Computed values

BiBr$_3$ [Cmc2$_1$, #36]
functional: r²SCAN+D4
unit cell volume (Z = 4): 519.7 Å³

Pt$_4$SiP [R-3m, #166]
functional: HSE06 hybrid DFT
volume of the unit cell (hexagonal axes): 276.2 Å³
number of formula units Z: 3

TiW$_2$Au [P4/nmm, #129]
functional: r2SCAN meta-GGA
cell volume (16 atoms): 259.7 Å³

Ta$_2$Ru [P4/mmm, #123]
functional: PET-MAD-S 1.6 (machine-learned potential)
unit cell volume (6 atoms): 99.01 Å³

AlGa3P3As [R3m]
functional: r2SCAN meta-GGA
volume of the conventional unit cell (hexagonal axes): 501.9 Å³
number of formula units Z: 3

La$_4$N$_3$H$_3$ [P2/m, #10]
functional: DFT (PBEsol)
volume of the conventional unit cell: 168.1 Å³
number of atoms in the cell: 10
volume per atom: 16.81 Å³

Ti5SiMo2Ru4 [I4/mmm]
functional: SevenNet-0 (machine-learned potential)
unit cell volume: 352.9 Å³
number of atoms in the cell: 24

NaLiNb2O6 [R3]
functional: DFT (PBEsol)
unit-cell volume (hexagonal axes): 340.2 Å³
number of formula units Z: 3